Computed values

molysite (iron trichloride), (0001) facet, terminated by 3 Cl over 2 Fe, from the bulk band edges by r2SCAN+U+rVV10 → surface EA 5.87 eV
Er(SeO₃)Cl [#62], (010) facet, terminated by O over ErSeOCl, from the bulk band edges by HSE06 (remark: 4f levels left out) → surface EA 2.42 eV
Zn₂GeO₄ (zinc orthogermanate) [#148], (112̄0) facet, terminated by O over 2 O, from the bulk band edges by HSE06 → surface EA 5.00 eV
tetragonal spinel lithium zinc niobate, (001) facet, terminated by a half layer of Zn over O, from the bulk band edges by HSE06 → surface EA 3.44 eV
Al₂GeSe [#122], (101) facet, terminated by a half layer of Al over Se, from the bulk band edges by HSE06 → surface EA 3.44 eV
α-arsenic, sheet, 1 monolayer by HSE06+D3(BJ) → surface EA 3.54 eV
Cd₄ZnS₃Se₂ [#8], (010) facet, t_film = 4.1 Å by HSE06 → surface EA 3.44 eV
SnO [Cmce], (111) surface, ending in SnO over O, from the bulk band edges by HSE06 → surface EA 3.24 eV; vs experimental value: SnO (P4/nmm): surface electron affinity 3.8 eV (printed film about 4 nm thick, UPS)
GaAl₄PSb₄ [#44], (100) facet, t_film = 4.3 Å by PBEsol → surface EA 3.81 eV
RbGeSbBr₆ [#149], (112̄0) facet, t_film = 3.6 Å by PBEsol → surface EA 3.82 eV
tetragonal sodium tetrathiophosphate, (001) facet, terminated by 2 S over Na, from the bulk band edges by r2SCAN → surface EA 3.18 eV
PbZrO₃ (lead(II) zirconate) [#140], (110) facet, terminated by O over Zr₂O₂, from the bulk band edges by r2SCAN → surface EA 2.53 eV